First-principles data

Formula & Symmetry & Case & Method & Remark & Result & measured \\
\hline
trigonal NiAs2O6 & P-31m, #162 & - & r2SCAN+U & - & formation energy -1.4 eV per atom & - \\
monoclinic Ba2ZnO2Br2 & C2/m, #12 & - & r2SCAN+rVV10 & - & volume 24 Å³ per atom & - \\
CrCoAs2 & Pmc21 & - & MACE-MPA-0 (machine-learned potential) & - & shear modulus (Hill average) 68.12 GPa; Young's modulus (Hill average) 170.2 GPa; Poisson's ratio (Hill average) 0.249; longitudinal speed of sound in a polycrystal 5.182 km/s; transverse speed of sound in a polycrystal 2.995 km/s; elastic Debye temperature 408.2 K & - \\
tetragonal ZnPS3 & I41, #80 & - & r2SCAN & - & density 1.41 g/cm³; energy above competing phases 92 meV/atom; cohesive energy 3.19 eV/atom & ZnPS3 (monoclinic, C2/m): density = 3.18 g/cm³ \\
orthorhombic titanium tungsten boride (TiWB4) & Immm, #71 & - & r2SCAN & - & volume 9 Å³ per atom & - \\
orthorhombic Ag3SBr & Fmm2, #42 & - & PBEsol & - & computed least direct gap 0.55 eV & - \\
RbNaCu2Se4 & P4/m & - & r2SCAN & - & net magnetic moment 0.0 μB per atom & - \\
orthorhombic Rb6Po2S & Pnma, #62 & - & r2SCAN+rVV10 & - & volume 43 Å³ per atom & - \\
orthorhombic LuRe2CP & Cmcm, #63 & - & r2SCAN & - & net magnetic moment 0.0 μB per atom & - \\
cubic zinc tungsten oxide (Zn6WO8) & Fm-3m, #225 & - & r2SCAN & doubtful & lowest optical phonon at the zone centre (negative if imaginary) 52.29 cm⁻¹ & - \\
trigonal sodium magnesium cobalt hydride (NaMgCoH6) & P3m1, #156 & - & r2SCAN & - & formation energy -0.2 eV per atom & - \\
monoclinic Ta2O4(TeO3) & C2, #5 & - & r2SCAN+D4 & - & density 7.56 g/cm³; energy above competing phases 65 meV/atom & - \\
BaIn2Br4 & I-42d & - & r2SCAN+rVV10 & - & volume 33 Å³ per atom & - \\
[Zn(2-aminopyrazine)(pyrazine)(SiF6)] & - & - & r2SCAN-D4 geometry with van der Waals radii & - & free diameter at the neck 3.03 Å & - \\
trigonal Ti3CN2 & P-3m1, #164 & biaxially strained by +1.5% in the (0001) plane, cell otherwise fixed & GFN1-xTB (tight binding) & - & lowest optical phonon at the zone centre (negative if imaginary) 112.9 cm⁻¹ & - \\
L12 AuAg3 & Pm-3m, #221 & - & EAM (force field) & - & volume 17 Å³ per atom & - \\
trigonal aluminum yttrium oxide (AlYO3) & P3m1, #156 & - & PBEsol & - & mean electron effective mass 0.38 electron masses & - \\
hexagonal ArHgAs4O6 & P6/mmm, #191 & - & vdW-DF3-opt2 & - & formation energy -0.9 eV per atom & - \\
tetragonal ordered Ga0.125Al0.875 & P4/mmm, #123 & - & r2SCAN & - & energy above competing phases 27 meV/atom; states at Fermi level 0.34 per eV per atom & - \\
monoclinic NaSbO2 & Cc, #9 & - & r2SCAN & - & computed least direct gap 2.63 eV & - \\
AlB2-type ZrB2 & P6/mmm, #191 & under an applied pressure of 10 GPa & PBEsol+SOC & - & density of states within about 0.2 eV of the Fermi level 0.095 states/eV per atom & - \\
cubic BaSrGaTaO6 & F-43m, #216 & - & r2SCAN & - & energy above competing phases 8 meV/atom & - \\
monoclinic LiSeH & Cc, #9 & - & r2SCAN+rVV10 & - & formation energy -0.7 eV per atom & - \\
TlInZr2Te4 & P-3m1 & - & r2SCAN & - & density 6.84 g/cm³; energy above competing phases 35 meV/atom; cohesive energy 3.90 eV/atom; states at Fermi level 0.43 per eV per atom & - \\
cubic ordered Rb0.25K0.75F & Pm-3m, #221 & - & PBEsol & - & mean electron effective mass 0.52 electron masses & - \\
tetragonal ScAg2 intermetallic & I4/mmm, #139 & - & PBE & without LO-TO splitting & highest zone-center phonon frequency 204 cm⁻¹ & - \\
cubic strontium fluoride (SrF) & Fm-3m, #225 & - & PBE & - & formation energy -2.3 eV per atom & - \\
hexagonal mercury tantalum sulfide (HgTaS2) & P-6m2, #187 & - & r2SCAN & - & density 8.27 g/cm³; energy above competing phases 27 meV/atom; cohesive energy 4.48 eV/atom; states at Fermi level 0.58 per eV per atom & - \\
monoclinic ordered Mg0.25Zn0.75Se & Cm, #8 & - & PBEsol & - & mean electron effective mass 0.11 electron masses & - \\
TaRhGe & Pnma & - & r2SCAN & - & density 12.95 g/cm³; energy above competing phases 27 meV/atom; cohesive energy 6.35 eV/atom; states at Fermi level 0.17 per eV per atom & - \\
double perovskite Ca2ZnWO6 & - & - & r2SCAN+rVV10 & - & density 6.12 g/cm³; energy above competing phases 0 meV/atom; cohesive energy 5.92 eV/atom & - \\
cubic Au3Pb intermetallic & Pm-3m, #221 & at the lattice parameters of Pd3Pb & PBEsol & doubtful & mean Fermi velocity 8.844 10⁵ m/s & - \\